Calculated properties

We ran MACE-MPA-0 (machine-learned potential) on AlTmZn in P63/mmc, hexagonal and found that its ΔEf is -0.45 eV per atom.